DFT results

r²SCAN+rVV10 gives LiPSe4Zn [#82] a rate of change of the band gap with pressure of -62.7 meV/GPa, a calculated change in band gap per unit volumetric strain of 1.86 eV, a calculated aV (lowest direct gap) of 1.12 eV and a hydrostatic bulk modulus of 29.6 GPa.
r²SCAN gives DyCoSi2 [Cmcm] a single-crystal elastic constant C44 of 82.1 GPa, a single-crystal elastic constant C55 of 51.6 GPa and a single-crystal elastic constant C66 of 71.1 GPa.
r²SCAN+rVV10 predicts that monoclinic AlGa3N4(010) [wurtzite (11-20)] deposited on orthorhombic MgGeN2(010) has a work of separation W_sep of 4.19 J/m², a d_min (film–substrate) of 1.89 Å and an interface dipole potential of 0.63 eV.
r²SCAN predicts that Ba2O6TiZr [#225] has a cell volume per atom of 14 Å³/atom.
LDA predicts that Hf2S3Se [Fmm2] (at 12 GPa) has a calculated electronic band gap of 0.0 eV.
r²SCAN+rVV10 predicts that Ba2GeSe4 [#11] (at 300 K) has a lattice thermal conductivity of 0.67 W/m·K, a phonon thermal conductivity of the isotopically pure crystal of 0.68 W/m·K, a lattice thermal conductivity at a grain size of 100 nm of 0.56 W/m·K, a phonon thermal diffusivity Dph of 0.52 mm²/s, an isochoric heat capacity per unit volume of 1.30 MJ/(m³ K) and a Cv-weighted anharmonic phonon linewidth as % of frequency of 4.0.
HSE06 gives the Ta_W defect in 3R-S2W [#160] a (0/-) level relative to the valence band maximum of 0.09 eV and a (0/-) level's depth below the conduction band minimum of 1.51 eV.
r²SCAN gives Ca2Cr2N3 [#12] a single-crystal elastic constant C11 of 222 GPa, a single-crystal elastic constant C12 of 65.5 GPa, a single-crystal elastic constant C13 of 69.1 GPa, a single-crystal elastic constant C22 of 189 GPa, a single-crystal elastic constant C23 of 66.7 GPa and a single-crystal elastic constant C33 of 229 GPa.
HSE06 predicts that O substituting for F (4-fold site) in Rb2KMnF6 [I4/m] (1 in 18) has an a-axis lattice constant of 6.183 Å, a c-axis length of 9.177 Å, a mean distance between the dopant and the closest atom of 1.678 Å and a relative change in volume per atom of -0.967 %.
GGA-PBEsol gives B3Cr [#166] a cell volume per atom of 8 Å³/atom.
HSE06 + spin-orbit coupling predicts that La2N2S [#15] has an electrical conductivity per relaxation time σ/τ of the undoped material in its most conductive direction at 600 K of 0.00010 ×10¹⁸ per Ω m s, an electrical conductivity per relaxation time σ/τ of the undoped material in its most conductive direction at 900 K of 0.013 ×10¹⁸ per Ω m s, an undoped σ/τ along the second-best conducting axis at 600 K of 5.9e-05 ×10¹⁸ per Ω m s, an undoped σ/τ along the second-best conducting axis at 900 K of 0.0069 ×10¹⁸ per Ω m s, an undoped conductivity-to-relaxation-time ratio in the third most conductive principal direction at 600 K of 3e-05 ×10¹⁸ per Ω m s and an undoped conductivity-to-relaxation-time ratio in the third most conductive principal direction at 900 K of 0.0034 ×10¹⁸ per Ω m s.
r²SCAN predicts that Au5CaGa2 [#71] has an Im ε_inter at ħω = 3 eV of 6.0 and an Im ε_inter at ħω = 5 eV of 5.1.
r²SCAN+rVV10 predicts that P-3m1 Mg3Sb2(0001) on Fm-3m CeO2(111) has a work of separation W_sep of 1.17 J/m², a d_min (film–substrate) of 1.97 Å and an interface dipole potential of -1.05 eV.
r²SCAN+rVV10 with HSE06 band edges gives zinc-blende BeTe(110) deposited on orthorhombic AlGaN2(100) [wurtzite (11-20)] a valence band offset ΔEv (positive if lower in AlGaN2) of 1.73 eV and a conduction band offset ΔEc (positive if lower in AlGaN2) of -0.279 eV.
GGA-PBEsol predicts that 9R-BaGeO3 has a static dielectric constant κ of 22.
LDA gives AlAs4Ga2In [#12] a cell volume per atom of 19 Å³/atom.
HSE06+D3 predicts that an atomically thin sheet of STeW [#160] (4 layers) has a cleavage energy of 0.4 J/m².
r²SCAN + spin-orbit coupling predicts that CrCs2O12Te3 [#166] has a MAE/V of 0.071 MJ/m³ and a MCA energy of 0.11 meV per magnetic atom.
r²SCAN gives In5Pd2Sc4 [#10] a heat of formation of -0.7 eV per atom.
N12 predicts that CuCd2InS4 [Cm] has a threshold energy for strong absorption (10 per micrometer) of 2.494 eV, a power reflection coefficient at 589 nm of 21.54 %, an index of refraction at 589 nm of 2.699, a k at 589 nm of 0.276, an index of refraction at 193 nm of 2.254 and a k at 193 nm of 1.517.
r²SCAN gives Hf2N2O [#139] (at 600 K) a median mean free path of heat-carrying phonons of 48 nm, a thermal-conductivity-weighted median phonon group velocity of 3.3 km/s and a median phonon scattering time for heat-carrying modes of 15 ps.
r²SCAN gives Ni3Pt12Zn [P4/mmm] a largest sphere-integrated spin magnetisation of 1.06 μ_B.
r²SCAN+rVV10 predicts that KPrS2(0001) [#166] (terminated by half a layer of K, with S beneath, from the bulk band edges) (remark: 4f levels left out) has a surface ionization energy of 2.6 eV.
r²SCAN gives CoRu6Ga [P4/mmm] a highest magnetic moment on any atom of 1.81 μ_B, a volume magnetization μ0M of 0.00 T, a magnitude of the spin polarisation P at the Fermi energy of 0.00 % and a min(E_non-FM) − EFM of -17 meV per magnetic atom.